We ran LAK on K4MgP14 (P2/c) and found that its magnetic moment is 0.00 μB per formula unit.
When YRh2Si2 (I4/mmm) is calculated with r2SCAN meta-GGA, the total spin moment is 0.00 μB/formula unit.
When LiBaAs (P-6m2) is calculated with r2SCAN meta-GGA, the total magnetic moment is 0.00 μB per formula unit.
We ran r²SCAN+rVV10 on Mg4NiIn8Sn3As16 (I-4m2) and found that its magnetic moment is 0.00 μB per formula unit.
When CrAu2 (I4/mmm) is calculated with MN15-L, the total magnetic moment is 0.00 μB per formula unit.
We ran DFT-LDA on IrCoNiAl3 (P3m1) and found that its magnetic moment per formula unit is 0.00 μB.
When NiCu4Zn (Pmma) is calculated with r2SCAN meta-GGA, the magnetic moment is 0.00 μB per formula unit.
When CaHfN2 (R-3m) is calculated with HSE06 hybrid DFT, the total magnetic moment is 0.00 μB/formula unit.
When K2SiSe3 (C2/m) is calculated with r2SCAN meta-GGA, the total magnetic moment is 0.00 μB per formula unit.
We ran r²SCAN+rVV10 on Cs2MnCrCl6 (I4/mmm) and found that its magnetic moment per formula unit is 0.00 μB.
We ran r2SCAN meta-GGA on La2AsO2 (Cmce) and found that its total magnetic moment per formula unit is 0.00 μB.
We ran r2SCAN meta-GGA on LaAuSi (P-6m2) (remark: the magnetic order is undecided) and found that its magnetic moment is 0.17 μB/formula unit.